DFT results

Q: What does r2SCAN+rVV10 give for Ca$_6$HfO$_8$ [Fm$\bar{3}$m]?
A: The unit-cell volume is 856.8 Å³, the number of formula units Z is 4 and the volume per atom is 14.28 Å³.

Task: estimate the DFT-r2SCAN result for TiMn$_6$Sn$_6$ [P6/mmm].
Answer: unit-cell volume 241.4 Å³ and number of atoms in the cell 13

Q: What does DFT-PBEsol give for YGaN2 [P3m1]?
A: The unit-cell volume is 58.44 Å³, the number of atoms in the cell is 4 and the volume per atom is 14.61 Å³.

Task: estimate the DFT-r2SCAN result for Ga$_4$PN$_3$ [Cm].
Answer: unit-cell volume (16 atoms) 220.9 Å³